Simulation summary

Pd1 Se4 Sn1 Tl2 (I4/mcm) by r2SCAN+rVV10 → cell volume V 862.7 Å³, number of atoms in the cell 32, volume per atom 26.96 Å³